r2SCAN gives Li2ZrBr4Cl2 in Cc a total magnetic moment of 0.00 μB per formula unit.